Calculated properties

Formula  Space group  Case  Method  B0 [GPa]  experiment
B2 CoAl  Pm-3m  at 6 GPa  GGA-PBEsol  220  CoAl (CsCl type, Pm-3m) at ambient pressure: bulk modulus 162 GPa